Simulation summary

Ga4Ir5Mg (P4/mmm) / r2SCAN / cell volume: 139.7 Å³ / number of atoms in the cell: 10
PtPdMg2Ca (Cmcm) / HSE06 / unit-cell volume (Z = 4): 416.9 Å³ / volume per atom: 20.85 Å³
PdCaTe (F-43m) / r2SCAN / unit cell volume: 294.3 Å³ / number of atoms in the cell: 12
TaCoNiAl (F-43m) / PBEsol / unit-cell volume: 205.1 Å³ / number of formula units Z: 4 / volume per atom: 12.82 Å³
Zr3Hf6CsN12 (P-31m) / r2SCAN / unit-cell volume (22 atoms): 394.9 Å³ / volume per atom: 17.95 Å³
InRh6Sc5 (Cmmm) / r2SCAN / unit cell volume (24 atoms): 394.8 Å³
FeNi3 (P63/mmc) / r2SCAN+rVV10 / cell volume V: 85.78 Å³ / number of atoms in the cell: 8 / volume per atom: 10.72 Å³
MgGeBi2 (I-42d) / N12 / unit-cell volume (Z = 4): 552.3 Å³
lanthanum tritelluride (P21/m) / vdW-DF-cx / volume of the conventional unit cell (8 atoms): 273.6 Å³ / volume per atom: 34.20 Å³
AlFeMnV (F-43m) / MS-PBEl (remark: doubtful) / cell volume V (16 atoms): 188.2 Å³
SnRb2H5F (I4mm) / PBEsol / volume of the conventional unit cell (Z = 2): 304.1 Å³
TiZrSiGe (Pm) / PET-MAD-S 1.6 (machine-learned potential) / cell volume: 135.2 Å³ / number of atoms in the cell: 8
SnInY2 (Amm2) / PET-OMAD-S (machine-learned potential) / unit cell volume (8 atoms): 214.6 Å³
Mn11Ge8 (Pnma) / r2SCAN / unit cell volume: 1072 Å³ / number of formula units Z: 4
YTeSe2O (P4/nmm) / PBEsol / cell volume: 216.2 Å³ / number of formula units Z: 2 / volume per atom: 21.62 Å³
MoHfCN (Pm) / PBEsol / volume of the conventional unit cell: 139.9 Å³ / number of atoms in the cell: 12
lutetium(III) sulfide (Pnma) / r2SCAN+rVV10 / cell volume V (20 atoms): 401.0 Å³
BAl4PSb2As2 (Pm) / PBEsol / unit-cell volume (20 atoms): 455.9 Å³
Sn2GeSi (P3m1) / PBEsol / unit-cell volume: 110.3 Å³ / number of formula units Z: 1 / volume per atom: 27.56 Å³
Zn2Cs2Cl3Br3 (P-6m2) / PET-OMAD-S (machine-learned potential) / unit-cell volume: 290.0 Å³ / number of formula units Z: 1
ReLi4NaO6 (C2) / r2SCAN / volume of the unit cell: 224.4 Å³ / number of atoms in the cell: 24
Co3LaSr3O9 (P-6m2) / r2SCAN+U / volume of the unit cell (Z = 1): 213.4 Å³
Ni4FeGd (P-6m2) / r2SCAN / unit cell volume (Z = 1): 82.50 Å³
PbMgKCs (Amm2) / r2SCAN-L / conventional cell volume: 710.7 Å³ / number of atoms in the cell: 16 / volume per atom: 44.42 Å³